formula, space group, theory, molar heat capacity C_p at 300 K using the PBEsol functional [J/(mol K)]
LuNi₂Al, #225, "PBEsol, quasi-harmonic to first order, at constant pressure", 98.4
TmB₂C₂, #127, "PBEsol, quasi-harmonic to first order, at constant pressure, with the electrons' part, if any", 72.5
ThPaC₂, #166, "PBEsol, quasi-harmonic to first order, at constant pressure, with the electrons' part, if any", 92.0
Zr5Bi3As, P63/mcm, "PBEsol, quasi-harmonic to first order, at constant pressure, with the electrons' part, if any", 225.0